{"formula": "W58Al21Zr21 metallic glass (at.%)", "xc": "DFT (r2SCAN)", "remark": "a learned potential made the glass", "harmonic vibrational heat capacity per unit mass at 100 K [J/g·K]": 0.121, "harmonic vibrational heat capacity per unit mass at 150 K [J/g·K]": 0.150, "harmonic vibrational heat capacity per unit mass at 200 K [J/g·K]": 0.165, "harmonic vibrational heat capacity per unit mass at 250 K [J/g·K]": 0.173, "harmonic vibrational heat capacity per unit mass at 300 K [J/g·K]": 0.177, "harmonic vibrational heat capacity per unit mass at 400 K [J/g·K]": 0.183}
{"formula": "a-Zr0.85La0.15O1.4N0.35", "xc": "r²SCAN+rVV10", "remark": "a learned potential made the glass", "harmonic vibrational heat capacity per unit mass at 100 K [J/g·K]": 0.172, "harmonic vibrational heat capacity per unit mass at 150 K [J/g·K]": 0.264, "harmonic vibrational heat capacity per unit mass at 200 K [J/g·K]": 0.334, "harmonic vibrational heat capacity per unit mass at 250 K [J/g·K]": 0.385, "harmonic vibrational heat capacity per unit mass at 300 K [J/g·K]": 0.422, "harmonic vibrational heat capacity per unit mass at 400 K [J/g·K]": 0.467}
{"formula": "Co67Ti10B5P18 metallic glass (at.%)", "xc": "DFT (r2SCAN)", "remark": "a learned potential made the glass", "harmonic vibrational heat capacity per unit mass at 100 K [J/g·K]": 0.233, "harmonic vibrational heat capacity per unit mass at 150 K [J/g·K]": 0.329, "harmonic vibrational heat capacity per unit mass at 200 K [J/g·K]": 0.385, "harmonic vibrational heat capacity per unit mass at 250 K [J/g·K]": 0.417, "harmonic vibrational heat capacity per unit mass at 300 K [J/g·K]": 0.438, "harmonic vibrational heat capacity per unit mass at 400 K [J/g·K]": 0.461}
{"formula": "a-Ta2O5–TiO2–Bi2O3 (37 mol% Ta2O5, 51.9 mol% TiO2, 11.1 mol% Bi2O3)", "xc": "r²SCAN+rVV10", "remark": "a learned potential made the glass", "harmonic vibrational heat capacity per unit mass at 100 K [J/g·K]": 0.145, "harmonic vibrational heat capacity per unit mass at 150 K [J/g·K]": 0.215, "harmonic vibrational heat capacity per unit mass at 200 K [J/g·K]": 0.269, "harmonic vibrational heat capacity per unit mass at 250 K [J/g·K]": 0.310, "harmonic vibrational heat capacity per unit mass at 300 K [J/g·K]": 0.340, "harmonic vibrational heat capacity per unit mass at 400 K [J/g·K]": 0.380}
{"formula": "Fe67Hf5B28 metallic glass (at.%)", "xc": "DFT (r2SCAN)", "remark": "a learned potential made the glass", "harmonic vibrational heat capacity per unit mass at 500 K [J/g·K]": 0.470, "harmonic vibrational heat capacity per unit mass at 600 K [J/g·K]": 0.480}
{"formula": "a-B2O3–ZnO–Al2O3–CaO (32.6 mol% B2O3, 31.9 mol% ZnO, 12.3 mol% Al2O3, 23.2 mol% CaO)", "xc": "r²SCAN+rVV10", "remark": "a learned potential made the glass", "harmonic vibrational heat capacity per unit mass at 100 K [J/g·K]": 0.288, "harmonic vibrational heat capacity per unit mass at 150 K [J/g·K]": 0.425, "harmonic vibrational heat capacity per unit mass at 200 K [J/g·K]": 0.537, "harmonic vibrational heat capacity per unit mass at 250 K [J/g·K]": 0.629, "harmonic vibrational heat capacity per unit mass at 300 K [J/g·K]": 0.704, "harmonic vibrational heat capacity per unit mass at 400 K [J/g·K]": 0.817}
{"formula": "a-P10Te64Se26 (at.%)", "xc": "r²SCAN+rVV10", "remark": "a learned potential made the glass", "harmonic vibrational heat capacity per unit mass at 100 K [J/g·K]": 0.185, "harmonic vibrational heat capacity per unit mass at 150 K [J/g·K]": 0.207, "harmonic vibrational heat capacity per unit mass at 200 K [J/g·K]": 0.218, "harmonic vibrational heat capacity per unit mass at 250 K [J/g·K]": 0.224, "harmonic vibrational heat capacity per unit mass at 300 K [J/g·K]": 0.228, "harmonic vibrational heat capacity per unit mass at 400 K [J/g·K]": 0.231}
{"formula": "a-MgO–ZrO2 (50 mol% MgO, 50 mol% ZrO2)", "xc": "r²SCAN+rVV10", "remark": "a learned potential made the glass", "harmonic vibrational heat capacity per unit mass at 500 K [J/g·K]": 0.681, "harmonic vibrational heat capacity per unit mass at 600 K [J/g·K]": 0.704}